Computed values

formula & space group & method & spin canting angle [degrees] & weak ferromagnetic moment per magnetic atom [μ_B] \\
\hline
MnSbO(BO3) & Pnma & r2SCAN+U with spin-orbit coupling & 0.19 & 0.016 \\